Computed values

CsLiHgF6 (P312), neutral F_i defect, supercell size: 27 atoms by HSE12s (remark: doubtful: the cells may differ in a second way, such as a distortion that only some of them made, so their differences needn't come from the stated change) => average DOS within approximately ±0.4 eV of the Fermi level 0.292 states/eV per atom
CaPtPb2O6 (Cmmm) by DFT-r2SCAN => a 7.566 Å, b-axis length 10.69 Å, c lattice constant 3.489 Å, mass density 8.776 g/cc, mean nearest-neighbour distance 2.100 Å, distance from lead to the closest atom in its first coordination shell 2.169 Å
ScAu5 (P4/mmm), fixed YAu5 cell by DFT-HSE06 => calculated bandgap energy 0.0 eV
Ba2LaZn2TaO8 (P4/mmm) by HSE06 + spin-orbit coupling => intrinsic Seebeck coefficient at 600 K -308 μV/K, intrinsic Seebeck coefficient at 900 K -197 μV/K
LiSn2SbTe4 (P2/m) by r²SCAN+rVV10 => plasma energy 1.78 eV, RMS Fermi velocity 6.18 ×10⁵ m/s, figure of merit ρ0λ 103 ×10⁻¹⁶ Ω m², ħω_p,min 1.13 eV, ωp,max 2.10 eV, ρ × λ (best axis) 81.8 ×10⁻¹⁶ Ω m²
Ra3PbS4 (Pmmm) by r²SCAN+rVV10 => closest Pb–S contact distance 3.11 Å, closest Ra–S contact distance 3.17 Å
Pd3Zn (I4/mmm) by DFT-r2SCAN => occupation n_4d per Pd atom 9.4, EF-referenced center of mass of the occupied Pd 4d partial DOS -2.60 eV, occupation n_3d per Zn atom 10, EF-referenced center of mass of the occupied Zn 3d partial DOS -7.02 eV
CrNi2Pt3 (Cmmm) by DFT-r2SCAN => electronic density of states at the Fermi level N(EF) 0.96 per eV per atom
SrLaMgTaO6 (Pc) by DFT-HSE06 => mean atomic volume 13 Å^3/atom
gallium phosphide (001) covered by titanium monoboride by r²SCAN with HSE06 band edges (remark: this method failed its lab check) => electron injection barrier 1.02 eV, hole injection barrier 1.21 eV
HoGaBr6 (P-1) by r²SCAN+rVV10 => mean atomic volume 32 Å^3/atom
TaMnNi2 (I4/mmm) by DFT-PBEsol => average DOS within approximately ±0.4 eV of the Fermi level 0.790 states/eV per atom, spin polarisation near the Fermi level -16.97 %, maximum site-projected spin moment 2.033 μ_B